Calculated properties

formula  symmetry  theory  result
tetragonal InSbSe2  P4/mmm, tetragonal  r2SCAN+D3(BJ)  unit cell volume (4 atoms) 101.7 Å³
CuMoO4  C2/m  r2SCAN meta-GGA  unit cell volume 296.9 Å³; number of atoms in the cell 24
NaAlW2O8  P-3m1  DFT (PBEsol)  unit cell volume (12 atoms) 169.5 Å³
orthorhombic zirconium niobium carbide (ZrNb3C4)  Pmmm, orthorhombic  DFT (PBEsol)  unit-cell volume (8 atoms) 91.15 Å³
monoclinic aluminum bismuth telluride (AlBiTe2)  C2/c, monoclinic  HSE06 hybrid DFT  cell volume V (16 atoms) 496.6 Å³
hexagonal scandium rhodium phosphide (ScRhP)  P-62m, hexagonal  r2SCAN meta-GGA  unit-cell volume 135.5 Å³; number of atoms in the cell 9
IrPS  P213  SevenNet-0 (machine-learned potential)  unit cell volume 184.7 Å³; number of formula units Z 4; volume per atom 15.39 Å³
ZnSb2O6  P42/mnm  r2SCAN meta-GGA  unit-cell volume (18 atoms) 204.5 Å³
Zn2SSe  P3m1  Stillinger-Weber (force field)  unit cell volume 341.2 Å³; number of formula units Z 4
double perovskite Ca2ZnWO6  -  vdW-DF-C09  volume of the unit cell (20 atoms) 232.2 Å³
monoclinic SnB2O5  C2, monoclinic  r2SCAN meta-GGA  cell volume (16 atoms) 261.6 Å³
La5OsSe4  I4/m  HSE06 hybrid DFT  cell volume V 575.8 Å³; number of atoms in the cell 20
tetragonal caesium superoxide  I4/mmm, tetragonal  r2SCAN+D4  cell volume V (6 atoms) 142.5 Å³
Al4P3As  R3m  DFT-LDA  volume of the unit cell (hexagonal axes) 497.2 Å³; number of atoms in the cell 24; volume per atom 20.72 Å³
orthorhombic intermetallic MgSc2In  Pmmm, orthorhombic  r2SCAN+SOC  cell volume V 90.56 Å³; number of atoms in the cell 4; volume per atom 22.64 Å³
trigonal intermetallic Ru3CuAl2  P3m1, trigonal  DFT-LDA  unit cell volume 78.83 Å³; number of atoms in the cell 6
orthorhombic cesium gold selenide (CsAuSe)  Cmcm, orthorhombic  r2SCAN+rVV10  cell volume (12 atoms) 418.1 Å³; volume per atom 34.84 Å³
trigonal gallium aluminum arsenide (GaAlAs2)  P3m1, trigonal  r2SCAN meta-GGA  unit-cell volume 91.35 Å³; number of atoms in the cell 4
monoclinic copper nickel oxide (CuNiO2)  C2, monoclinic  r2SCAN meta-GGA  cell volume V (16 atoms) 150.7 Å³
Ti12AlCd3P2  P-6  r2SCAN meta-GGA  cell volume V (18 atoms) 307.2 Å³; volume per atom 17.06 Å³
tetragonal cadmium beryllium oxide (CdBe2O3)  P4_2/mnm, tetragonal  r2SCAN meta-GGA  cell volume 228.7 Å³; number of formula units Z 4
Zr3Pt4Sb4  Cm  r2SCAN meta-GGA  cell volume (22 atoms) 509.5 Å³
SiGe2P4  Fd-3m  WC  volume of the conventional unit cell 1050 Å³; number of formula units Z 8; volume per atom 18.75 Å³
tetragonal InGa3P2Sb2  I-4m2, tetragonal  DFT (PBEsol)  cell volume 818.2 Å³; number of formula units Z 4
monoclinic LiSi6As3  Cc, monoclinic  r2SCAN meta-GGA  volume of the unit cell 832.8 Å³; number of atoms in the cell 40
orthorhombic cesium bismuth manganese sulfide (Cs2Bi2MnS5)  Pnma, orthorhombic  r2SCAN+rVV10  cell volume V (Z = 4) 1193 Å³; volume per atom 29.83 Å³
zinc-blende SnSi  -  RPBE  volume of the conventional unit cell 228.7 Å³; number of formula units Z 4; volume per atom 28.59 Å³
orthorhombic zirconium(IV) oxide  Pca2_1, orthorhombic  SevenNet-0 (machine-learned potential)  unit cell volume (12 atoms) 141.4 Å³
Ag2CdSnSeSTe2  Cm  r2SCAN meta-GGA  unit-cell volume 478.3 Å³; number of atoms in the cell 16; volume per atom 29.90 Å³
Dy4Ni4BiSb3  P-43m  PET-OMat-S (machine-learned potential)  cell volume (Z = 1) 259.4 Å³
tetragonal intermetallic Sr2Ag4In3Ga  P-4m2, tetragonal  r2SCAN meta-GGA  cell volume V (10 atoms) 245.8 Å³
omega-phase zirconium  -  SevenNet-0 (machine-learned potential)  unit cell volume 69.64 Å³; number of atoms in the cell 3